Computed values

manganese cobalt sulfide (MnCoS2) [R-3m]; PET-OMat-S (machine-learned potential); cell volume (hexagonal axes, Z = 3): 178.0 Å³
C2Ge3Si4Sn [Imm2]; r²SCAN+D3(BJ); cell volume: 341.6 Å³; number of formula units Z: 2